- FeTlRb2F6 (#14): HSE06 hybrid DFT computed least direct gap 4.03 eV, computed band gap with spin-orbit coupling 4.00 eV
- C9H6INO (#14): r²SCAN+rVV10 computed least direct gap 2.32 eV, computed band gap with spin-orbit coupling 2.23 eV
- AuZnRbS2 (#67): HSE06 hybrid DFT computed least direct gap 2.65 eV, computed band gap with spin-orbit coupling 2.40 eV, computed least direct gap with spin-orbit coupling 2.46 eV
- K2CuMnS4 (Fddd): HSE06 hybrid DFT computed least direct gap 1.10 eV
- DyTbTl2Se4 (#10): HSE06 hybrid DFT (remark: 4f levels left out) computed least direct gap 1.80 eV, computed band gap with spin-orbit coupling 1.66 eV, computed least direct gap with spin-orbit coupling 1.75 eV
- Mg2FeH6 (Fm-3m): HSE06 hybrid DFT computed least direct gap 4.26 eV
- CsNpPo2 (P63/mmc): HSE06 hybrid DFT computed least direct gap 1.62 eV
- CdCa2Sb2 (#62): HSE06+D3 computed least direct gap 0.57 eV, computed band gap with spin-orbit coupling 0.42 eV, density 5.25 g/cm³, energy above competing phases -27 meV/atom
- HfCs2S3 (#63): HSE06 hybrid DFT computed least direct gap 2.98 eV, computed band gap with spin-orbit coupling 2.98 eV
- MoWTe2Se2 (#164): HSE06 hybrid DFT computed least direct gap 1.03 eV, computed band gap with spin-orbit coupling 0.88 eV, computed least direct gap with spin-orbit coupling 0.88 eV
- TiMn2S4 (#12): HSE06 hybrid DFT computed least direct gap 0.73 eV
- Rb2LiLuCl6 (Fm-3m): r²SCAN+rVV10 computed least direct gap 5.80 eV